DFT results

- orthorhombic SrCaHgAs<sub>2</sub> in Cmc2<sub>1</sub>: r2SCAN unit cell volume (Z = 4) 532.8 Å³
- rhombohedral Li<sub>2</sub>NbBiO<sub>6</sub> in R3: PBEsol unit-cell volume (hexagonal axes) 354.5 Å³, number of formula units Z 3, volume per atom 11.82 Å³